Task: estimate the DFT (r2SCAN) result for LaYMg3 (Imma).
Answer: saturation magnetisation μ_0M_s 0.015 T and spin polarization of the density of states at the Fermi level -2 %

Task: estimate the DFT (r2SCAN) result for RuBa2Li2O6 (C2/m).
Answer: saturation magnetisation μ_0M_s 0.17 T and spin polarization of the density of states at the Fermi level 100 %

Q: What does DFT (r2SCAN) give for VRu2Ir (Imm2)?
A: The saturation magnetisation μ_0M_s is 0.051 T and the spin polarization of the density of states at the Fermi level is 6 %.

Task: estimate the r²SCAN+U result for CrMn2K2O6 (C2).
Answer: saturation magnetisation μ_0M_s 0.16 T

Q: What does r²SCAN+U+rVV10 give for LiMoBr6 (C2/m)?
A: The saturation magnetisation μ_0M_s is 0.053 T.

Q: What does DFT (r2SCAN) give for Nb3CrSe6 (P1)?
A: The saturation magnetisation μ_0M_s is 0.17 T.

Q: What does r²SCAN+rVV10 give for SnMn4Te8 (R-3m)?
A: The saturation magnetisation μ_0M_s is 0.43 T and the spin polarization of the density of states at the Fermi level is 87 %.

Task: estimate the DFT (r2SCAN) result for AgLa5Si3 (P-62m).
Answer: saturation magnetisation μ_0M_s 0.081 T and spin polarization of the density of states at the Fermi level 26 %

Q: What does DFT (r2SCAN) give for Co12Zn2P7 (P-6)?
A: The saturation magnetisation μ_0M_s is 0.12 T and the spin polarization of the density of states at the Fermi level is -1 %.

Q: What does DFT (r2SCAN) give for AlPd8Ni2 (C2/m)?
A: The saturation magnetisation μ_0M_s is 0.25 T and the spin polarization of the density of states at the Fermi level is -63 %.

Q: What does r²SCAN+U give for FeTi3V2P6O24 (R3)?
A: The saturation magnetisation μ_0M_s is 0.26 T.

Q: What does DFT (r2SCAN) give for La8Co3 (R-3)?
A: The saturation magnetisation μ_0M_s is 0.024 T and the spin polarization of the density of states at the Fermi level is 1 %.

Q: What does DFT (r2SCAN) give for NiFe2V (P4/mmm)?
A: The saturation magnetisation μ_0M_s is 0.71 T and the spin polarization of the density of states at the Fermi level is -88 %.

Q: What does DFT (r2SCAN) give for triple perovskite Os2Ba3LiO9?
A: The saturation magnetisation μ_0M_s is 0.17 T and the spin polarization of the density of states at the Fermi level is 100 %.